Calculated properties

With DFT-r2SCAN, we obtain for Ni substituting for Pt in MgPt2Ga [P4/mmm] (1 in 16) a density of states within about 0.4 eV of the Fermi level of 0.253 states/eV per atom.